[r²SCAN] RbErZnTe3 (Cmcm, #63): volume of the conventional unit cell (Z = 4) = 829.9 Å³
[r²SCANh] AlSiCN (P3m1, #156): volume of the conventional unit cell = 41.32 Å³, number of atoms in the cell = 4
[r²SCAN+rVV10] ordered ZrI2.5Cl0.5 (Amm2, #38): volume of the conventional unit cell (16 atoms) = 594.2 Å³
[MACE-MPA-0 (machine-learned potential)] Pb3ZrTi2O9 (Pmm2, #25) (remark: doubtful: it relaxed to a cell whose proportions differ from the given one's by over 8%): volume of the conventional unit cell (Z = 1) = 222.0 Å³, volume per atom = 14.80 Å³
[r²SCAN] Cs2KIrO6 (Fm-3m): volume of the conventional unit cell = 725.6 Å³, number of formula units Z = 4
[GGA-PBE] Li2HOCl (Pnma, #62): volume of the conventional unit cell (Z = 4) = 306.6 Å³, volume per atom = 15.33 Å³
[r²SCAN] InSiP (R3m, #160): volume of the conventional unit cell (hexagonal axes) = 426.6 Å³, number of formula units Z = 6
[r²SCAN+rVV10] LuGaAs2 (P3m1, #156): volume of the conventional unit cell (4 atoms) = 93.88 Å³
[GGA-PBE] CsBaLuI6 (R3, #146): volume of the conventional unit cell (hexagonal axes) = 1479 Å³, number of atoms in the cell = 27
[r²SCAN] Ti4NiAl11 (P4mm, #99): volume of the conventional unit cell = 243.5 Å³, number of atoms in the cell = 16, volume per atom = 15.22 Å³
[MACE-MPA-0+D3(BJ) (machine-learned potential)] LaNbO4 (P-4m2): volume of the conventional unit cell = 74.61 Å³, number of atoms in the cell = 6
[PET-OMAD-S+D3(BJ) (machine-learned potential)] BaSrSI2 (P1): volume of the conventional unit cell = 543.3 Å³, number of atoms in the cell = 15, volume per atom = 36.22 Å³
[GFN1-xTB (tight binding)] ordered Sn0.125Si0.875 (R3, #146): volume of the conventional unit cell (hexagonal axes, 24 atoms) = 493.0 Å³
[rev-vdW-DF2] InB3N4 (Cm, #8): volume of the conventional unit cell (16 atoms) = 164.0 Å³
[r²SCAN] CaIrGaSn (Amm2, #38): volume of the conventional unit cell (Z = 4) = 332.6 Å³
[GGA-PBE] InGa2AlP4 (Pm, #6): volume of the conventional unit cell = 177.5 Å³, number of formula units Z = 1